hexagonal Co6HfSi4 (No. 187) was studied in DFT-r2SCAN, where its mean Bader basin volume (Hf) equals 13.0 Å³, its mean Bader basin volume (Co) equals 11.8 Å³ and its mean Bader basin volume (Si) equals 11.1 Å³.